Computed values

Calculations on chromium nitride [P-62m] with HSE yield a cell volume of 53.05 Å³ and a number of formula units Z of 3.
Calculations on Be4SeS3 [Amm2] with r²SCAN yield a cell volume of 252.6 Å³ and a number of atoms in the cell of 16.
With r²SCAN, we obtain for TiMoGe2Si2 [F222] a cell volume (24 atoms) of 349.6 Å³.
With GGA-PBEsol, we obtain for TaNbN2 [P-6m2] a cell volume of 41.78 Å³ and a number of formula units Z of 1.
Calculations on MgPb2S3 [Immm] with PET-OMat-S (machine-learned potential) yield a cell volume of 289.0 Å³ and a number of formula units Z of 2.
Calculations on Cs3NaTe4 [Immm] with PBEsol+D3(BJ) yield a cell volume of 704.6 Å³ and a number of formula units Z of 2.
With PET-MAD-S 1.6 (machine-learned potential), we obtain for HfSiO4 [I41/amd] a cell volume (24 atoms) of 258.8 Å³.
Calculations on PbSnO4 [P2/c] with r²SCAN yield a cell volume (12 atoms) of 153.6 Å³.
Calculations on PtAg2Sn4 [C2/m] with OFR2 yield a cell volume of 308.1 Å³, a number of formula units Z of 2 and a volume per atom of 22.01 Å³.
Calculations on C17H14ClIO2S [P-1] with r²SCAN+rVV10 yield a cell volume of 775.4 Å³ and a number of formula units Z of 2.
With mBEEF, we obtain for MgCo2Ge [P4/mmm] a cell volume (4 atoms) of 47.64 Å³.
With r²SCAN, we obtain for PbCd2ZnF8 [P2/m] a cell volume of 181.2 Å³ and a number of atoms in the cell of 12.
With r²SCAN, we obtain for V2Rh2C [R-3m] a cell volume (hexagonal axes, Z = 3) of 177.6 Å³.
Calculations on K2TaBr4I2 [I4/mmm] with PET-MAD-S 1.6 (machine-learned potential) yield a cell volume (18 atoms) of 628.3 Å³.
With LAK, we obtain for Li5Mg2P3 [P-3m1] a cell volume (10 atoms) of 159.8 Å³ and a volume per atom of 15.98 Å³.
Calculations on In2Al2SiO8 [C2/m] with PBE+D3 yield a cell volume of 290.2 Å³ and a number of formula units Z of 2.
Calculations on RhRu3Ni2 [Pm] with SevenNet-0 (machine-learned potential) yield a cell volume (Z = 1) of 78.74 Å³ and a volume per atom of 13.12 Å³.
With SCAN, we obtain for RbCuS [P6_3/mmc] a cell volume of 138.8 Å³ and a number of atoms in the cell of 6.
With GGA-PBEsol, we obtain for K2MgBrClI2 [Immm] a cell volume of 461.9 Å³ and a number of formula units Z of 2.
With GGA-PBEsol, we obtain for CrFePd5Pt [Amm2] a cell volume of 225.8 Å³ and a number of formula units Z of 2.
Calculations on Ru7Rh3 [P-6m2] with GGA-PBEsol yield a cell volume (10 atoms) of 133.8 Å³.
With r²SCAN, we obtain for L21 Co2MnSi a cell volume (16 atoms) of 174.1 Å³ and a volume per atom of 10.88 Å³.
With r²SCAN, we obtain for Sr2TiNbO6 [P4/mmm] a cell volume (Z = 1) of 126.1 Å³ and a volume per atom of 12.61 Å³.
Calculations on BaSnZr2O6 [P4/mmm] with SevenNet-0 (machine-learned potential) yield a cell volume of 150.8 Å³ and a number of atoms in the cell of 10.